Calculated properties

compound  symmetry  system  theory  theoretical E_g [eV]
In5Al3As4Sb4  R3m  -  hybrid DFT (HSE06)  0.16
Y8NiSe4S3  R-3m  -  DFT (r2SCAN)  0.00
cubic CaHfF6  -  -  hybrid DFT (HSE06)  9.53
Mn2SSe2  R-3m  two-dimensional crystal, 1 ML  hybrid DFT (HSE06)  0.00
Li4SrBi2  R-3m  (11-20) surface plane, 7.2 Å thin film  DFT-PBEsol  0.39
YbCmV2O8  I-4m2  -  DFT (r2SCAN)  0.23
AlSiS3  P-31m  -  HISS  3.16
Cs2LaCuCl6  Fm-3m  -  hybrid DFT (HSE06)  4.16
Y2Co3NiAs4  P-4m2  -  DFT (r2SCAN)  0.00
Sn3Sb2As  I4/mmm  (110) surface plane, 12.0 Å thin film  r2SCAN+SOC  0.00
rutile-type MgH2  -  geometry optimized with r2SCAN  CAM-B3LYP  8.08
Ag7RhF12  R-3  -  hybrid DFT (HSE06)  0.00